Q: What does GGA-PBEsol give for HfCo2Au (P4/mmm)?
A: The unit-cell volume is 55.35 Å³ and the number of atoms in the cell is 4.

Q: What does HSE give for rock salt VC (Fm-3m)?
A: The unit-cell volume is 69.37 Å³ and the number of formula units Z is 4.